PBEsol predicts that Ta2S5 in Cmmm has a unit cell volume (Z = 2) of 333.5 Å³. r2SCAN+rVV10 gives Rb2Hg3Se4 in P-1 a unit-cell volume of 271.7 Å³ and a number of formula units Z of 1. HSE06 gives CdP2 in Pna21 a unit cell volume (Z = 4) of 281.8 Å³. PBEsol gives CsRu2As2 in I4/mmm a unit cell volume of 233.5 Å³ and a number of atoms in the cell of 10. r2SCAN predicts that IrZn16Sn15As24N8 in P1 has a cell volume V of 1374 Å³ and a number of formula units Z of 1. LDA+U gives BaInFeF6 in P3m1 a unit cell volume (Z = 1) of 123.6 Å³ and a volume per atom of 13.73 Å³. rVV10 gives MgSnS2 in P63mc a cell volume V of 205.6 Å³, a number of atoms in the cell of 8 and a volume per atom of 25.69 Å³. HISS predicts that Cu2CdHfS2Se2 in Fmm2 has a unit cell volume (32 atoms) of 735.2 Å³ and a volume per atom of 22.97 Å³. r2SCAN predicts that Ba2NiRuTe6 in P2/m has a unit cell volume (40 atoms) of 1296 Å³ and a volume per atom of 32.41 Å³. MACE-MPA-0 (machine-learned potential) gives Sr2LuBiO6 in C2/m a unit cell volume of 299.4 Å³, a number of formula units Z of 2 and a volume per atom of 14.97 Å³. SevenNet-l3i5 (machine-learned potential) gives TiCoCu in I4mm a conventional cell volume (6 atoms) of 76.05 Å³. PBEsol gives Zr2RhNiCu2In2 in P-4m2 a unit cell volume (Z = 1) of 127.9 Å³.